Simulation summary

crystal & space group & theory & average net Bader charge per Ge atom [e] & average net Bader charge per Sb atom [e] & average net Bader charge per Te atom [e] \\
\hline
GeSb$_{2}$Te$_{4}$ & R3m & r2SCAN+rVV10 & 0.37 & 0.57 & -0.38 \\